DFT results

compound	space group	theory	result
BaAl$_2$Te$_4$	I422	BEEF-vdW	volume of the conventional unit cell (14 atoms) 519.0 Å³
Zr$_6$CN$_5$	C2/m	MACE-MPA-0 (machine-learned potential)	volume of the conventional unit cell 296.4 Å³; number of formula units Z 2
Sc5Rh4Sn	P4/mmm	DFT-PBEsol	volume of the conventional unit cell 173.9 Å³; number of atoms in the cell 10
ilmenite-type sodium manganese trichloride	-	DFT-HSE06	volume of the conventional unit cell (hexagonal axes) 713.1 Å³; number of formula units Z 6
Er3Pd7P4	C2/m	DFT-r2SCAN	volume of the conventional unit cell 457.0 Å³; number of formula units Z 2
LuAlN2	P4/mmm	DFT-PBE	volume of the conventional unit cell 45.23 Å³; number of formula units Z 1; volume per atom 11.31 Å³
Hf$_2$ZrS$_4$Te$_2$	P3m1	rVV10	volume of the conventional unit cell (9 atoms) 229.9 Å³
LaPd	Cmcm	DFT-r2SCAN	volume of the conventional unit cell 204.9 Å³; number of formula units Z 4